First-principles data

Crystal; Space group; Functional; Density of states at the Fermi energy [per eV per atom]
tetragonal PtPrSi; I41md, tetragonal; DFT-r2SCAN; 0.67
monoclinic HfScSe3; C2/m, monoclinic; DFT-r2SCAN; 0.35
rhombohedral CuNi2CoSc4; R-3m, rhombohedral; DFT-r2SCAN; 0.51
trigonal Pd3MgY2; P-3m1, trigonal; DFT-r2SCAN; 0.48